DFT results

V2As (space group P4/nmm) / PBEsol / total magnetic moment per formula unit: 0.00 μB
Cd2TeS (space group P3m1) / r2SCAN+rVV10 / total magnetic moment: 0.00 μB per formula unit